First-principles data

Ni₅O₆ in C2/m / r2SCAN+DMFT at 600 K, paramagnetic / largest instantaneous local moment along one axis by DMFT 1.88 μB / paramagnet's largest lasting local moment along one axis by DMFT 1.84 μB